DFT results

| crystal | symmetry | functional | remark | total magnetic moment [μB per formula unit] |
|---|---|---|---|---|
| LiNi2Al4 | P4/mmm | DFT-r2SCAN | - | 0.00 |
| Ta$_2$PdS$_6$ | C2/m | vdW-DF3-opt2 | - | 0.00 |
| cadmium selenide | P4/nmm | r²SCAN+rVV10 | - | 0.00 |
| MnFe2Al3 | P4/mmm | PBEsol+SOC | - | 3.17 |
| Cr$_2$Fe$_5$ | I4/mmm | DFT-r2SCAN | other calculations of this phase find no net moment | 11.68 |
| Sr$_2$ZrMoO$_6$ | P2$_1$/c | DFT-r2SCAN | - | 0.00 |
| TiVO$_4$ | Pmc2$_1$ | LAK | other calculations of this phase find no net moment | 1.00 |
| monoclinic sodium nickel oxide | - | DFT-HSE06 | - | 0.00 |
| Pd4Ge3Te5 | R3 | r²SCAN+rVV10 | - | 0.00 |
| Ni$_3$Pt | P6$_3$/mmc | DFT-PBE | - | 2.47 |
| IrMoO$_4$ | Cmmm | PW91 | not the ground state | 0.98 |
| Cu$_2$In$_3$ | P$\bar{3}$m1 | DFT-r2SCAN | - | 0.00 |
| Ba$_3$Y$_2$O$_5$Se | Pmm2 | DFT-r2SCAN | - | 0.00 |
| V$_2$Pt$_3$ | Cmmm | r²SCAN+D4 | - | 1.76 |
| CuBiVO$_4$ | P4$_3$22 | PBE+U | another spin order may be lower | 1.00 |
| Mn$_2$VPO$_7$ | Cm | PBE+U | - | 10.00 |
| Heusler ScPd$_2$Ga | - | DFT-r2SCAN | - | 0.00 |
| Mo$_4$GaAlC$_2$ | P$\bar{6}$m2 | DFT-r2SCAN | - | 0.00 |
| MgIn$_5$ | I4/mcm | r²SCAN+rVV10 | - | 0.00 |
| NdCuGa$_3$ | I4mm | PBEsol+SOC | other calculations of this phase find no net moment | 3.36 |
| Cu2CdGe3S8 | C2 | DFT-r2SCAN | - | 0.00 |
| Cu$_2$ThTe$_3$ | Cmcm | r²SCAN+rVV10 | - | 0.00 |
| PdTi$_{11}$O$_{24}$ | C222 | DFT-HSE06 | - | 0.00 |
| CsCl-type NdZn | - | DFT-r2SCAN | 4f moments left out | 0.00 |